DFT results

compound	symmetry	functional	real permittivity ε′ at 633 nm	imaginary permittivity ε″ at 633 nm
Ag10In6Ga	P-31m, trigonal	r²SCAN	-22	21
Sc2MoC3	Pbam	r²SCAN	1.8	13
YNiO3	R-3c, rhombohedral	r²SCAN+U	2.1	3.3
CaLa2Si2	P4/mbm, tetragonal	r²SCAN	2.2	21
YScHf	Cmcm, orthorhombic	r²SCAN	0.92	21
Pd3Ag2Zn	Cmmm, orthorhombic	r²SCAN	-7.1	18
Y2AsTe	P63/mmc, hexagonal	r²SCAN+rVV10	5.5	9.6
Hf3Fe2In3	P-62m, hexagonal	r²SCAN	0.65	22
Bi3P	R3m, rhombohedral	r²SCAN+rVV10	-1.0	44
SrRhAgGe	P4/nmm, tetragonal	r²SCAN	-4.6	13
Mg3RhPd2In3	P-62m, hexagonal	r²SCAN	-9.1	13
TaRh5Ga4	P4/mmm, tetragonal	r²SCAN	2.6	18
Y6Ir5Au	Immm	r²SCAN	-7.7	9.9
MgRhAuIn	P4mm, tetragonal	r²SCAN	-9.9	11
NdZn5	P6/mmm, hexagonal	r²SCAN	5.4	25
LaMg11Pt	C2/m	r²SCAN	-17	18
Ca3NiIn3Sn2	P-62m, hexagonal	r²SCAN	-6.3	25
Zr4AlC2Bi	P-6m2, hexagonal	r²SCAN	-0.88	17
Ti4C2AsS	P-6m2, hexagonal	r²SCAN	1.4	20
Fr2AgBr4	I4/mmm, tetragonal	r²SCAN+rVV10	2.4	1.5
Ti2AlB2	P4/mbm, tetragonal	r²SCAN	7.7	23
Ir2CuZn	C2/m	r²SCAN	-7.9	33
Fe2CoGaN	P4/mmm	r²SCAN	5.1	15
TiPt14Cu	P4/mmm, tetragonal	r²SCAN	-22	30